Calculated properties

LiPaUSe4 [Imma] was studied in r2SCAN+rVV10, where its mean Li Bader volume equals 4.3 Å^3, its mean Pa Bader volume equals 21.6 Å^3, its mean U Bader volume equals 22.3 Å^3 and its mean Se Bader volume equals 39.4 Å^3.
Ta(110) on ZrO2(−111) (baddeleyite structure) was studied in r2SCAN+rVV10 with HSE06 band edges, where its n-SBH equals 1.30 eV.